Simulation summary

tetragonal Al2 Co2 Ni1 (space group #107); DFT-PBEsol (remark: the magnetic order is undecided); total magnetic moment: 0.93 μB/formula unit
trigonal Hg1 Mg2 Mn1 Te4 (space group #156); DFT-HSE06 (remark: not the ground state); net magnetic moment: 5.00 μB/formula unit
GdFe3 (space group R-3m); PBEsol+U; magnetic moment: 11.83 μB/formula unit
orthorhombic Au2 Fe1 Y5 (space group #55); DFT-r2SCAN; total spin moment: 0.00 μB per formula unit
cubic Cu3 Sb4 Y3 (space group #220); r2SCAN0; net magnetic moment: 0.00 μB per formula unit
rhombohedral Ca1 Ni3 (space group #166); DFT-r2SCAN (remark: the magnetic order is undecided); magnetic moment: 1.05 μB/formula unit
V3Ni2Rh3 (space group Pmmm); DFT-r2SCAN; total magnetic moment: 0.00 μB per formula unit
hexagonal B3 Ru2 (space group #194); DFT-r2SCAN; net magnetic moment: 0.00 μB per formula unit
cubic F6 K3 Lu1 (space group #206); DFT-r2SCAN; magnetic moment per formula unit: 0.00 μB
rhombohedral Co2 Fe7 Sc3 (space group #166); DFT-r2SCAN; magnetic moment per formula unit: 17.67 μB
orthorhombic Co1 Pd2 (space group #71); DFT-r2SCAN; magnetic moment: 2.74 μB per formula unit
monoclinic O5 Rh1 V2 (space group #15); r2SCAN+U; magnetic moment: 3.00 μB per formula unit
monoclinic Mg1 Na2 S4 Sn1 (space group #10); DFT-r2SCAN; total magnetic moment per formula unit: 0.00 μB
monoclinic Ir1 Se1 Sn1 (space group #14); DFT-r2SCAN; net magnetic moment per formula unit: 0.00 μB
trigonal Cl6 Cs1 Li1 Pa1 (space group #163); r2SCAN+rVV10; total magnetic moment: 1.00 μB per formula unit
tetragonal silver tetrabromoaluminate (space group #112); DFT-r2SCAN; magnetic moment: 0.00 μB per formula unit
rhombohedral Fe3 Ni2 O24 P6 V1 (space group #146); r2SCAN+U; net magnetic moment: 1.00 μB/formula unit
orthorhombic Bi1 Hg1 Mg1 (space group #62); DFT-r2SCAN; magnetic moment per formula unit: 0.00 μB
monoclinic Co3 Pd1 (space group #12); DFT-PBEsol (remark: another spin order may be lower); net moment: 5.43 μB/formula unit
SrZnAl2S5 (space group P21212); DFT-r2SCAN; magnetic moment per formula unit: 0.00 μB
LiCaSb (space group Pnma); r2SCAN+rVV10; net magnetic moment per formula unit: 0.00 μB
tetragonal Co3 Ge4 Ru1 Y2 (space group #115); MGGAC (remark: another spin order may be lower); total spin moment: 0.94 μB per formula unit
HgGaF4 (space group P2/m); DFT-r2SCAN; total magnetic moment: 0.00 μB per formula unit
orthorhombic Au1 Pt2 Zn4 (space group #65); DFT-r2SCAN; total magnetic moment per formula unit: 0.00 μB